Computed values

We ran PBEsol+DMFT on Pd3TeS4Se [R3] and found that its Sommerfeld parameter γ is 9.036 mJ/(mol K²).
We ran r2SCAN+rVV10 on AgTe3 [I4/mmm, tetragonal] and found that its formation energy relative to the convex hull is 38 meV per atom, its E_coh per atom is 2.66 eV/atom, its Fermi-level density of states is 0.41 per eV per atom, its bare Sommerfeld coefficient is 3.88 mJ/(mol K²), its D_calc is 7.21 g/cc and its formation enthalpy with spin-orbit coupling is 0.011 eV/atom.
When TiN is calculated with PBEsol with the coupling to phonons, the Sommerfeld coefficient is 3.14 mJ/(mol K²). Experimentally, TiN (Fm-3m) has a Sommerfeld coefficient of 2.5 mJ/(mol K²) (low-temperature specific heat).
When non-crystalline Ti0.88Zr0.12O2 is calculated with r2SCAN+rVV10 (remark: a learned potential made the glass), the phonon contribution to the entropy at 300 K is 2.06 k_B per atom and the vibrational zero-point energy is 74.1 meV per atom.
When non-crystalline La0.35Al0.33Hf0.32O1.66 is calculated with r2SCAN+rVV10 (remark: a learned potential made the glass), the phonon contribution to the entropy at 300 K is 2.45 k_B per atom and the vibrational zero-point energy is 68.5 meV per atom.
We ran DFT-r2SCAN on LaRhH2 [P4/mmm] and found that its formation energy relative to the convex hull is 31 meV per atom, its E_coh per atom is 4.16 eV/atom, its Fermi-level density of states is 0.35 per eV per atom, its bare Sommerfeld coefficient is 3.32 mJ/(mol K²) and its D_calc is 7.71 g/cc.
We ran r2SCAN, harmonic, at constant volume on AgLaOS [P4/nmm, tetragonal] (element: Ag) and found that its harmonic vibrational heat capacity at 298 K calculated with r2SCAN is 90.8 J/(mol K).
We ran DFT-r2SCAN on GaCa3P3 [Cmce, orthorhombic] and found that its lattice vibrational entropy at 50 K is 15.4 J/(mol K), its lattice vibrational entropy at 100 K is 60.9 J/(mol K), its lattice vibrational entropy at 200 K is 147.0 J/(mol K), its lattice vibrational entropy at 298 K is 208.6 J/(mol K), its lattice vibrational entropy at 600 K is 324.8 J/(mol K) and its lattice vibrational entropy at 1000 K is 413.0 J/(mol K).